Calculated properties

r2SCAN shifted to the HSE06 gap run on La7Nb3W4O30 (P-1) finished: refractive index at long wavelengths = 2.17, electronic permittivity = 4.70, refractive index at 589 nm = 2.22, birefringence at long wavelengths = 0.136, birefringence at 589 nm = 0.149, Abbe number = 30
HSE06 run on orthorhombic Rb₂Te₃ (Pnma, #62), As on the Te site, 4c position, (x, y, z) = (0.38, 0.25, 0.17) finished: transition level above valence band (0/-1) = 1.03 eV, transition level below conduction band (0/-1) = 0.36 eV